Calculated properties

antimony telluride (Sb₂Te₃) (P4/m, tetragonal) by r²SCAN+D4 => net moment per formula unit 0.00 μB
Ni₇MnO₈ (Fm3̄m, cubic) by r²SCANh => net moment per formula unit 3.00 μB
WFeNiIr (I4̄m2, tetragonal) by r2SCAN => net moment per formula unit 2.7 μB
Sr₃Nb₂O₈ (R3̄m, rhombohedral) by r²SCANh => net moment per formula unit 0.00 μB
Ta₂V₃Al (P6₃/mmc, hexagonal) by r2SCAN => net moment per formula unit 0.00 μB
T2-MgAl₂C₂ by r2SCAN => net moment per formula unit 0.00 μB
EuIr3B2 (P6/mmm) by HSE06 => net moment per formula unit 6.96 μB
Fe6ZnGa (P2/m) by LDA (remark: another spin order may be lower) => net moment per formula unit 13.62 μB
Hf₆OsAl₂ (P6̄2m, hexagonal) by r2SCAN => net moment per formula unit 0.00 μB
BaPdS₂ (Cmcm, orthorhombic) by r²SCAN+U => net moment per formula unit 0.00 μB
Co2TiGa (Fm-3m) by r²SCAN+D4 (remark: in its own antiferromagnetic order) => net moment per formula unit 0.00 μB
NiPt₆I₁₄ (Cmce, orthorhombic) by r2SCAN => net moment per formula unit 0.00 μB